DFT results

* cubic UO$_{2}$: optB88-vdW net magnetic moment 2.00 μB per formula unit
* PbY$_{2}$F$_{8}$ (C2/m): r²SCAN magnetic moment 0.00 μB per formula unit
* CoCu (P6$_{3}$/mmc): SOGGA (remark: another spin order may be lower) total magnetic moment 1.57 μB per formula unit
* WRuCoPt (Pmmm): MS-B86bl (remark: another spin order may be lower) magnetic moment 1.09 μB per formula unit
* MnAlO$_{3}$ (R$\bar{3}$): LDA (remark: not the ground state) total moment μ$_{tot}$ 4.00 μB per formula unit
* SnP$_{2}$N$_{4}$ (Cm): r2SCAN+rVV10 total moment μ$_{tot}$ 0.00 μB per formula unit
* Rb$_{2}$K$_{4}$Co$_{2}$O$_{5}$ (P4$_{2}$/mnm): r²SCAN net moment 0.00 μB/formula unit
* CaDyLuTa$_{2}$WN$_{6}$ (C222$_{1}$): r²SCAN (remark: 4f moments left out) total spin moment per formula unit 0.00 μB
* Zr$_{5}$Si$_{3}$O (P6$_{3}$/mcm): r²SCAN magnetic moment 0.00 μB/formula unit
* PdIBr (P2$_{1}$/c): r2SCAN+rVV10 magnetic moment 0.00 μB per formula unit
* Yb$_{5}$Pt$_{3}$ (P6$_{3}$/mcm): r²SCAN net magnetic moment 0.00 μB per formula unit
* H$_{8}$Mn$_{3}$P$_{2}$O$_{12}$ (P2$_{1}$/c): PBEsol (remark: not the ground state) magnetic moment per formula unit 15.0 μB
* MgVCrCuZnSn (Cmcm): r²SCAN total magnetic moment 0.00 μB per formula unit
* Pt$_{3}$BiP (P4mm): PBEsol net magnetic moment 0.00 μB per formula unit
* La$_{2}$VNiO$_{6}$ (R$\bar{3}$): rMS-RPBEl (remark: not the ground state) total moment μ$_{tot}$ 3.0 μB per formula unit
* YMgAuO$_{3}$ (P3): r²SCAN magnetic moment 0.00 μB/formula unit
* CsAlVF$_{6}$ (Imma): r2SCAN+U (remark: the magnetic order is undecided) magnetic moment per formula unit 3.00 μB
* SrGaH (R$\bar{3}$m): r²SCAN magnetic moment 0.00 μB/formula unit
* NiH (F$\bar{4}$3m): r²SCAN net moment 0.00 μB/formula unit
* ThFe$_{2}$Co$_{3}$ (P6/mmm): r²SCAN total magnetic moment 9.23 μB/formula unit
* KFe$_{2}$S$_{2}$ (I4/mmm): r2SCAN+rVV10 total magnetic moment 0.00 μB/formula unit
* MnCu4Hg5 (P4/mmm): LDA (remark: another spin order may be lower) net magnetic moment 3.37 μB per formula unit
* Ta$_{2}$B$_{2}$O$_{7}$(C$_{2}$O$_{4}$) (Cm): r2SCAN+rVV10 magnetic moment 0.00 μB/formula unit
* CrFe$_{2}$S$_{4}$ (Cm): r²SCAN (remark: doubtful: the cells may be in different spin or electronic states, so their differences needn't come from the stated change; another spin order may be lower) total spin moment 10.00 μB per formula unit